Calculated properties

LaRhGe (I4₁md, tetragonal)
functional: PBEsol
defect-free London length λL: 141 nm
superconducting coherence length in the clean limit: 10 nm